First-principles data

crystal & symmetry & theory & result \\
\hline
Ti$_{6}$Cd$_{2}$Cu & Fmmm & HSE06 hybrid DFT & cell volume V (36 atoms) 626.2 Å³; volume per atom 17.40 Å³ \\
La$_{2}$ZnO$_{2}$Te$_{2}$ & P4$_{2}$/nmc & r2SCANh & cell volume V 331.4 Å³; number of formula units Z 2 \\
Hf$_{2}$TiNi$_{3}$PdAs$_{4}$ & Pm & r2SCAN meta-GGA & cell volume V (Z = 1) 174.6 Å³; volume per atom 15.87 Å³ \\
B-α CsSnI$_{3}$ & - & PET-OMat-S+D3(BJ) (machine-learned potential) & cell volume V (5 atoms) 238.4 Å³ \\
sigma-Ni2P2O7 & P21/c & r2SCAN+U & cell volume V 228.8 Å³; number of formula units Z 2; volume per atom 10.40 Å³ \\
calcite-type VBO3 & R-3c & optB88-vdW & cell volume V (hexagonal axes) 270.3 Å³; number of atoms in the cell 30 \\
Ba2AlSbO6 & Fm-3m & r2SCAN meta-GGA & cell volume V 506.6 Å³; number of formula units Z 4 \\
YVOSe$_{2}$ & C2/m & r2SCAN meta-GGA & cell volume V 360.8 Å³; number of atoms in the cell 20 \\
V$_{4}$Ni$_{4}$Si$_{7}$ & I4/mmm & DFT (PBE) & cell volume V 736.8 Å³; number of atoms in the cell 60 \\
Nd$_{2}$MgNiO$_{6}$ & R-3 & r2SCAN+U & cell volume V (hexagonal axes, 30 atoms) 332.4 Å³; volume per atom 11.08 Å³ \\
Pb$_{3}$Se$_{2}$Te & P-3m1 & r2SCAN meta-GGA & cell volume V (6 atoms) 187.1 Å³ \\
FeAlSb$_{2}$O$_{8}$ & P2/m & HSE06 hybrid DFT & cell volume V (12 atoms) 127.1 Å³ \\
Rb$_{2}$Sb$_{2}$STe$_{2}$Se & P1 & HSE06 hybrid DFT & cell volume V 329.5 Å³; number of formula units Z 1 \\
Al$_{5}$P$_{2}$As$_{2}$Bi & R3m & DFT (PBEsol) & cell volume V (hexagonal axes) 700.1 Å³; number of atoms in the cell 30 \\
Ru3Zn & Pmmm & vdW-DF-cx & cell volume V (4 atoms) 53.91 Å³ \\
NbIr$_{5}$ & Cmmm & r2SCAN meta-GGA & cell volume V (12 atoms) 175.9 Å³ \\